amorphous Si67B28Li5 oxide by r²SCAN+rVV10 (remark: a learned potential made the glass) → density ρ 2.159 g/cm³, Young's modulus 54.867 GPa, average cation coordination 3.719, average bond length d_avg 1.586 angstrom, energy of formation -2.842 eV atom⁻¹
CuCrS2 (copper chromium disulfide) (R3m) by r2SCAN meta-GGA → density ρ 4.57 g/cm³, energy above the lowest-energy combination of other phases 10 meV/atom, cohesive energy 4.09 eV atom⁻¹
amorphous As27In18Ge10Se45 by r²SCAN+rVV10 (remark: a learned potential made the glass) → density ρ 5.047 g/cm³, Young's modulus 28.209 GPa, average CN 3.133, average bond length d_avg 2.565 angstrom, energy of formation -0.248 eV atom⁻¹
ordered Rb4CI1.5Br1.5 (R-3m) by r2SCAN meta-GGA → density ρ 3.51 g/cm³, energy above the lowest-energy combination of other phases 96 meV/atom, cohesive energy 3.12 eV atom⁻¹
Sm2PdP2 (P6_3/mmc) by r2SCAN meta-GGA → density ρ 7.19 g/cm³, energy above the lowest-energy combination of other phases 0 meV/atom, N(EF) 0.32 per eV per atom
Hf4SbO6(AsO4)3 (Cm) by r2SCAN meta-GGA → density ρ 5.98 g/cm³, energy above the lowest-energy combination of other phases 47 meV/atom, cohesive energy 5.82 eV atom⁻¹
pyroxene-type BiGaO3 by r²SCAN+rVV10 → density ρ 7.91 g/cm³, energy above the lowest-energy combination of other phases 16 meV/atom, cohesive energy 4.53 eV atom⁻¹
CaPdAgSn2 (F222), F222 order by r2SCAN meta-GGA → density ρ 6.878 g/cm³, mean nearest-neighbor separation 2.822 angstrom, a 6.472 angstrom, b-axis length 11.21 angstrom, lattice parameter c 19.64 angstrom